Calculated properties

According to r²SCAN, hexagonal Zr₅Sb₃S in P6₃/mcm, No. 193 has a volume of the conventional unit cell of 377.6 Å³ and a number of atoms in the cell of 18.

At the r2SCAN+rVV10 level, LuBC in Cmcm shows a cell volume V of 141.4 Å³ and a number of atoms in the cell of 12.

At the rVV10 level, rhombohedral CdSnS₃ (cadmium tin sulfide) in R3̄, No. 148 shows a unit cell volume (hexagonal axes) of 696.2 Å³ and a number of atoms in the cell of 30.

According to vdW-DF-cx, K2WO4 in C2/m has a volume of the conventional unit cell of 514.6 Å³ and a number of formula units Z of 4.

According to r2SCAN+rVV10, orthorhombic intermetallic K₂AgAu in Pmma, No. 51 has a unit cell volume of 260.6 Å³, a number of atoms in the cell of 8 and a volume per atom of 32.58 Å³.

According to r²SCAN, tetragonal intermetallic YPt₄Be₄ in P4/nmm, No. 129 has a volume of the unit cell (18 atoms) of 241.9 Å³.

At the r2SCAN+rVV10 level, hexagonal Li₂Ni₁₂As₇ (lithium nickel arsenide) in P6̄, No. 174 shows a unit-cell volume (Z = 1) of 269.8 Å³.

At the r²SCAN level, rhombohedral LiTa₂NSe₂ in R3̄m, No. 166 shows a volume of the unit cell (hexagonal axes, 18 atoms) of 266.8 Å³.

At the HSE06 level, tetragonal ordered Nb₂.₅Ta₀.₅W₂ in P4/mmm, No. 123 shows a unit cell volume (10 atoms) of 169.1 Å³ and a volume per atom of 16.91 Å³.

At the r²SCAN level, tetragonal intermetallic Ru₈Os in I4/mmm, No. 139 shows a unit cell volume of 245.0 Å³ and a number of formula units Z of 2.

According to PET-OMat-S (machine-learned potential), cubic Gd₃AlGe (gadolinium aluminum germanide) in Pm3̄m, No. 221 has a cell volume V (5 atoms) of 158.8 Å³.

According to HSE06, Hf3WN4 in Cmmm has a unit cell volume (16 atoms) of 178.4 Å³ and a volume per atom of 11.15 Å³.

At the r2SCAN+D3(BJ) level, monoclinic TaSnPt₂Te₈ (tantalum tin platinum telluride) in P2/m, No. 10 shows a volume of the conventional unit cell (Z = 1) of 334.5 Å³.

At the r²SCAN level, trigonal LiLuCu₂P₂ (lithium lutetium copper phosphide) in P3̄m1, No. 164 shows a conventional cell volume of 87.30 Å³ and a number of atoms in the cell of 6.

At the r²SCAN level, LiCo(PO4)(OH) in P-1 shows a unit cell volume (18 atoms) of 158.6 Å³.

At the r2SCAN+rVV10 level, tetragonal Nb₄Co₅Sb₅ (niobium cobalt antimonide) in I4̄, No. 82 shows a volume of the conventional unit cell of 504.6 Å³ and a number of formula units Z of 2.

According to r²SCAN, hexagonal TiPtGe (titanium platinum germanide) in P6̄m2, No. 187 has a volume of the conventional unit cell of 46.04 Å³ and a number of atoms in the cell of 3.

At the r2SCAN+rVV10 level, monoclinic GaAl₂Sb₃ (gallium aluminum antimonide) in Cc, No. 9 shows a unit cell volume (24 atoms) of 694.6 Å³.

At the r²SCAN level, monoclinic K₂LiVO₄ (potassium lithium vanadium oxide) in C2/m, No. 12 shows a conventional cell volume of 480.6 Å³ and a number of formula units Z of 4.

According to HSEsol, tetragonal Tl₂MgSiTe₄ in I4̄2m, No. 121 has a cell volume of 487.0 Å³ and a number of atoms in the cell of 16.

At the r2SCAN+rVV10 level, SrSi2 in P4332 shows a cell volume (Z = 4) of 277.2 Å³.

According to PBEsol, tetragonal CaTiO3 in I4/mcm has a unit cell volume of 222.3 Å³ and a number of formula units Z of 4.

At the r²SCAN level, MgMnCuPt in F-43m (remark: not the ground state) shows a unit cell volume (Z = 4) of 235.9 Å³.

At the LDA level, tetragonal SrAgO₂ (strontium silver oxide) in P4/mmm, No. 123 shows a unit cell volume of 55.85 Å³ and a number of formula units Z of 1.